Calculations on perovskite calcium hafnium oxide with r2SCAN yield a minimum matching area on GaN(0001) within 2% lattice mismatch of 88 Å² and an in-plane strain for the best simple epitaxial match to (0001)-oriented GaN of 11.0 %.